Calculated properties

crystal  symmetry  method  refractive index n (λ → ∞)  ε_inf  index of refraction at 589 nm  zero-frequency electronic birefringence Δn(0)  optical birefringence at 589 nm  threshold energy for direct absorption of 1 per micrometer [eV]
CsZnScSe3  Cmcm, #63  r²SCAN+rVV10 shifted to the HSE06 gap  2.39  5.70  2.57  0.162  0.245  2.68